Crystal & Symmetry & Theory & Remark & Result \\
\hline
Mg3CoO4 & Pm-3m & r2SCAN+U & - & unit cell volume (Z = 1) 75.12 Å³ \\
ScTiFe3Si & P63mc & r²SCAN & - & unit cell volume 163.4 Å³; number of atoms in the cell 12; volume per atom 13.62 Å³ \\
Bi7Ga16NbS32 & I4 & r2SCANh & - & unit cell volume 2760 Å³; number of atoms in the cell 112 \\
sulphotsumoite (Bi3Te2S) & - & PBE+D4 & - & unit cell volume 378.0 Å³; number of formula units Z 2; volume per atom 31.50 Å³ \\
Rb2Cu2TiS4 & P42/mcm & PET-OMat-S (machine-learned potential) & - & unit cell volume 424.5 Å³; number of formula units Z 2 \\
K2Pd5Se6 & R-3m & r²SCAN & - & unit cell volume (hexagonal axes) 895.8 Å³; number of atoms in the cell 39 \\
B2 ScAg & - & PET-OMAD-S (machine-learned potential) & - & unit cell volume 38.62 Å³; number of formula units Z 1 \\
GaAl3N4 & Pm & WC & - & unit cell volume 86.38 Å³; number of formula units Z 1 \\
V2W4B2C5 & P-6m2 & r²SCAN & - & unit cell volume (13 atoms) 124.2 Å³ \\
LaInN2 & P4/mmm & MACE-MPA-0 (machine-learned potential) & - & unit cell volume (Z = 1) 64.67 Å³ \\
Sn2Sb2O5 & P-3m1 & DFT-LDA & - & unit cell volume 138.3 Å³; number of atoms in the cell 9; volume per atom 15.36 Å³ \\
SnGe3Se8 & P-4 & PET-MAD-S 1.6 (machine-learned potential) & - & unit cell volume 347.3 Å³; number of formula units Z 1 \\
SrPdGe3 & I4mm & r²SCAN & - & unit cell volume (Z = 2) 206.6 Å³ \\
Nb3Mo13 & Pm-3m & HSE & - & unit cell volume 252.0 Å³; number of formula units Z 1 \\
SrNi2Ge2 & Fmmm & GGA-PBEsol & - & unit cell volume 346.2 Å³; number of formula units Z 4 \\
RbEu4F10 & I4/mmm & r²SCAN & - & unit cell volume (Z = 2) 504.6 Å³ \\
ScNbO3 & Pca21 & r2SCAN+rVV10 & - & unit cell volume (20 atoms) 227.2 Å³ \\
RbCuSb2Se3S & Cmcm & r2SCAN+rVV10 & - & unit cell volume 826.2 Å³; number of formula units Z 4 \\
HfTiZr4In4 & P4/m & HSE & - & unit cell volume 225.0 Å³; number of atoms in the cell 10 \\
KTi2W3In2 & P4/nmm & r2SCAN+rVV10 & - & unit cell volume (16 atoms) 392.6 Å³ \\
KAlTe2 & I4/mcm & r²SCAN & - & unit cell volume 523.8 Å³; number of atoms in the cell 16; volume per atom 32.74 Å³ \\
Cs3Rb5O4 & R3m & SevenNet-0 (machine-learned potential) & doubtful: it relaxed to a cell whose proportions differ from the given one's by over 8% & unit cell volume (hexagonal axes, 36 atoms) 1394 Å³; volume per atom 38.73 Å³ \\
L12 Ni3Fe & Pm-3m & EAM (force field) & - & unit cell volume (4 atoms) 41.47 Å³ \\
GaAt3 & C2/m & HSE06+D3(BJ) & - & unit cell volume 583.7 Å³; number of atoms in the cell 16; volume per atom 36.48 Å³ \\
Pb3O4 & Pbam & MACE-MPA-0 (machine-learned potential) & - & unit cell volume 255.2 Å³; number of atoms in the cell 14 \\
Cu2Zr2O5 & Immm & r²SCAN & - & unit cell volume 216.7 Å³; number of formula units Z 2; volume per atom 12.04 Å³ \\
Rb2Sn2O3 & Pmma & r²SCAN & - & unit cell volume (14 atoms) 327.7 Å³ \\
ZrTiSi4 & C2/m & r²SCAN & - & unit cell volume 372.8 Å³; number of atoms in the cell 24 \\
cohenite (Fe3C) & - & revTPSS & - & unit cell volume 146.4 Å³; number of atoms in the cell 16 \\
CdCuZnTe3 & Imm2 & PET-MAD-S 1.6 (machine-learned potential) & - & unit cell volume (Z = 2) 351.6 Å³ \\
Pd2PtTl3 & P-3m1 & r²SCAN & - & unit cell volume (6 atoms) 115.8 Å³ \\
orthorhombic PdS2 & Pbca & rVV10 & - & unit cell volume 237.8 Å³; number of atoms in the cell 12 \\